Calculated properties

Task: estimate the r²SCAN+U+rVV10 result for CsNiVBr6 (space group C2).
Answer: electron mass (at 3° from the normal to the bc plane) 4.8 m_e and electron mass (along b) 6.6 m_e

Task: estimate the r²SCAN+rVV10 result for HgCd$_2$S$_3$ (space group Cmc2$_1$).
Answer: electron mass (along c) 0.12 m_e, electron mass (along b) 0.13 m_e and electron mass (along a) 0.13 m_e

Task: estimate the r2SCAN result for CuBS$_2$ (space group I$\bar{4}$2d).
Answer: electron mass (in the ab plane) 0.38 m_e and electron mass (along c) 0.76 m_e

Task: estimate the r²SCAN+rVV10 result for AlS (space group C2/m).
Answer: electron mass (along b) 0.75 m_e, electron mass (at 5° from the normal to the ab plane) 1.1 m_e and electron mass (at 5° from a) 2.1 m_e

Q: What does r²SCAN+rVV10 give for Cs$_2$TlCl$_3$ (space group R$\bar{3}$c)?
A: The electron mass (in the ab plane) is 0.99 m_e and the electron mass (along c) is 0.79 m_e.

Q: What does r²SCAN+U give for K$_2$FeCl$_2$F$_2$ (space group C2/m)?
A: The electron mass (along b) is 0.85 m_e, the electron mass (at 4° from c) is 1.4 m_e and the electron mass (at 4° from the normal to the bc plane) is 4.5 m_e.

Task: estimate the r²SCAN+rVV10 result for CsAgAl2Br8 (space group P-3).
Answer: electron mass (in the ab plane) 0.38 m_e and electron mass (along c) 0.37 m_e

Task: estimate the r2SCAN result for Na3Ca2TcO6 (space group C2/m).
Answer: electron mass (at 15° from c) 12 m_e and electron mass (across that direction) 26 m_e

Q: What does r2SCAN give for CuScSe$_2$ (space group Pnma)?
A: The electron mass (along b) is 0.44 m_e, the electron mass (along c) is 1.9 m_e and the electron mass (along a) is 2.5 m_e.

Task: estimate the r²SCAN+rVV10 result for Rb3CuTe2 (space group R-3c).
Answer: electron mass (in the ab plane) 0.39 m_e and electron mass (along c) 0.28 m_e

Q: What does r2SCAN give for BaBe$_2$N$_2$ (space group I4/mcm)?
A: The electron mass (in the ab plane) is 0.56 m_e and the electron mass (along c) is 0.37 m_e.

Task: estimate the r2SCAN result for Ca$_3$C$_3$Cl$_2$ (space group Cmcm).
Answer: electron mass (along c) 0.45 m_e, electron mass (along b) 0.87 m_e and electron mass (along a) 1.1 m_e

Q: What does r²SCAN+U give for CdV2O4 (space group I41/a)?
A: The electron mass (in the ab plane) is 44 m_e and the electron mass (along c) is 19 m_e.

Task: estimate the r²SCAN+rVV10 result for Rb$_2$KBi$_2$Cl$_9$ (space group P321).
Answer: electron mass (in the ab plane) 1.0 m_e and electron mass (along c) 0.76 m_e

Q: What does r²SCAN+U give for Sr$_{12}$Ti$_8$O$_{27}$ (space group P$\bar{1}$)?
A: The electron mass (along a) is 1.0 m_e and the electron mass (at 10° from the normal to the ab plane) is 1.9 m_e.

Q: What does r²SCAN+rVV10 give for C$_{11}$H$_{14}$BrNO$_3$ (space group P2$_1$)?
A: The electron mass (along b) is 5.4 m_e.